Calculated properties

TaNb2W3C3 [P3m1]
functional: rSCAN
density of states within about 0.2 eV of the Fermi energy: 0.338 states/eV per atom

ZrPt2SSe5 [P3m1], on the lattice of VPt2SSe5
functional: LDA
density of states within about 0.2 eV of the Fermi energy: 0.176 states/eV per atom

Pd7Hg [Fm-3m]
functional: rSCAN
remark: doubtful
density of states within about 0.2 eV of the Fermi energy: 1.563 states/eV per atom

Ta3Ru2CN4 [P3m1]
functional: HSE06
density of states within about 0.2 eV of the Fermi energy: 0.500 states/eV per atom

YNi4ZnSn2 [R-3m]
functional: HSE06
density of states within about 0.2 eV of the Fermi energy: 0.425 states/eV per atom

ZrPd2P2 [P-3m1]
functional: LDA
density of states within about 0.2 eV of the Fermi energy: 0.606 states/eV per atom

Cd3Sn2Se2Te3 [C2/m], +1.5% biaxial strain in the (001) plane
functional: PBEsol
density of states within about 0.2 eV of the Fermi energy: 0.151 states/eV per atom
strain energy E_s: 2.859 meV/atom
average in-plane stress (tensile positive): 1.173 GPa

SnMoS4 [Pm]
functional: LAK
density of states within about 0.2 eV of the Fermi energy: 0.271 states/eV per atom